First-principles data

Calculations on MgCdO<sub>2</sub> [R-3m] with RPA on RPBE's orbitals, for r²SCAN's lowest face yield a surface energy by the RPA of 0.86 J/m².